DFT results

Calculations on TlNaTe2 [No. 140] with r²SCAN+rVV10 yield a unit-cell volume of 498.4 Å³ and a number of formula units Z of 4. With rigid-ion Morse (force field), we obtain for AlScBa3O6 [No. 107] a unit-cell volume (Z = 2) of 350.8 Å³. Calculations on OsOBr2 [Immm] with HSE06+D3(BJ) yield a unit-cell volume (8 atoms) of 161.5 Å³. Calculations on ZrPdCoSi2 [No. 5] with PET-OMat-S (machine-learned potential) yield a unit-cell volume of 443.9 Å³ and a number of formula units Z of 6.